Simulation summary

Formula  Symmetry  Method  Remark  Result
La3CuGeSe7  P63  revTPSS  -  unit cell volume 612.5 Å³; number of formula units Z 2
Ca3NSb  Pm-3m, no. 221  DFT (PBEsol)  -  unit-cell volume (5 atoms) 110.7 Å³; volume per atom 22.14 Å³
Mn3Rb2O4  C2/c, no. 15  r2SCAN+U  -  conventional cell volume (36 atoms) 594.4 Å³
Li2Na2OSe  R3m, no. 160  DFT (PBEsol)  -  unit cell volume (hexagonal axes) 297.6 Å³; number of atoms in the cell 18
Pb4AsPCl2  P2/m, no. 10  r2SCAN+rVV10  -  unit-cell volume (Z = 1) 225.6 Å³
MgMoSe4  C2/c  rVV10  -  unit cell volume (24 atoms) 602.8 Å³
InV2C  P63/mmc, no. 194  DFT (r2SCAN)  -  cell volume V (8 atoms) 105.9 Å³
Ca  I4/mmm  PET-MAD-S 1.6 (machine-learned potential)  doubtful  volume of the conventional unit cell 85.58 Å³; number of atoms in the cell 2